{"formula": "BeHg3S4", "sg": "I-42m", "case": "+1% biaxial strain in the (001) plane", "xc": "DFT-PBEsol", "lowest q = 0 optical phonon frequency ν_opt (minus sign if imaginary) [cm⁻¹]": 31.01}
{"formula": "trigonal KCdYF6", "sg": "#149", "xc": "PET-MAD-S 1.6 (machine-learned potential)", "lowest q = 0 optical phonon frequency ν_opt (minus sign if imaginary) [cm⁻¹]": 48.78}
{"formula": "trigonal Cd4Hg2SSe5", "sg": "#156", "xc": "Stillinger-Weber (force field)", "lowest q = 0 optical phonon frequency ν_opt (minus sign if imaginary) [cm⁻¹]": 29.84}
{"formula": "rhombohedral CdYAsSe", "sg": "#160", "xc": "DFT-PBEsol", "lowest q = 0 optical phonon frequency ν_opt (minus sign if imaginary) [cm⁻¹]": 24.92, "mean electronic dielectric constant ε∞": 7.601, "static refractive index n(0) averaged over directions": 2.757}
{"formula": "Mg2TiNbO6", "sg": "R3", "xc": "DFT-PBEsol", "lowest q = 0 optical phonon frequency ν_opt (minus sign if imaginary) [cm⁻¹]": 202.2}
{"formula": "monoclinic Nb4Ru5Cu", "sg": "#12", "xc": "DFT-PBEsol", "lowest q = 0 optical phonon frequency ν_opt (minus sign if imaginary) [cm⁻¹]": 72.24}
{"formula": "monoclinic HfSn2Se6", "sg": "#12", "xc": "rVV10", "lowest q = 0 optical phonon frequency ν_opt (minus sign if imaginary) [cm⁻¹]": 23.47}
{"formula": "Ag2HfSO6", "sg": "Fm-3m", "xc": "PET-OMat-S+D3(BJ) (machine-learned potential)", "lowest q = 0 optical phonon frequency ν_opt (minus sign if imaginary) [cm⁻¹]": -140.9}
{"formula": "tetragonal Nb7Pt", "sg": "#139", "case": "on the lattice of V7Pt", "xc": "DFT-r2SCAN", "lowest q = 0 optical phonon frequency ν_opt (minus sign if imaginary) [cm⁻¹]": 167.6}
{"formula": "rhombohedral KNa2Au3P2", "sg": "#166", "case": "+1.5% shear strain between [1-100] and [0001]", "xc": "DFT-r2SCAN", "lowest q = 0 optical phonon frequency ν_opt (minus sign if imaginary) [cm⁻¹]": 27.64}
{"formula": "trigonal K3ClBr2", "sg": "#164", "case": "at 1.5 GPa", "xc": "r2SCAN+D4", "lowest q = 0 optical phonon frequency ν_opt (minus sign if imaginary) [cm⁻¹]": 69.73, "mean electronic dielectric constant ε∞": 2.480, "static refractive index n(0) averaged over directions": 1.575, "optical birefringence (extraordinary minus ordinary)": -0.002}
{"formula": "rhombohedral PdCaF6", "sg": "#148", "xc": "PET-OMAD-S (machine-learned potential)", "lowest q = 0 optical phonon frequency ν_opt (minus sign if imaginary) [cm⁻¹]": 97.52}
{"formula": "Cu2HgSnS4", "sg": "I-42m", "case": "-1% uniaxial strain along [110]", "xc": "DFT-PBEsol", "lowest q = 0 optical phonon frequency ν_opt (minus sign if imaginary) [cm⁻¹]": 44.69}
{"formula": "rhombohedral V3Fe5", "sg": "#155", "case": "on the lattice of Mn3Fe5", "xc": "DFT-PBEsol", "lowest q = 0 optical phonon frequency ν_opt (minus sign if imaginary) [cm⁻¹]": 164.4}
{"formula": "cubic selenium hexafluoride", "sg": "#229", "case": "at 6 GPa", "xc": "rev-vdW-DF2", "lowest q = 0 optical phonon frequency ν_opt (minus sign if imaginary) [cm⁻¹]": -111.5}
{"formula": "YSc2InN4", "sg": "Cmmm", "case": "-0.5% biaxial strain in the (001) plane", "xc": "DFT-PBEsol", "lowest q = 0 optical phonon frequency ν_opt (minus sign if imaginary) [cm⁻¹]": 119.1}